First-principles data

Compound & Functional & Remark & Electron barrier from the first layer into the second [eV] \\
\hline
SrTiO3/K0.5Na0.5Nb0.5Sb0.5O3 (substrate: SrTiO3(001)) & a dielectric-dependent hybrid + SOC & this method failed a lab check: barrier for electrons & 0.703 \\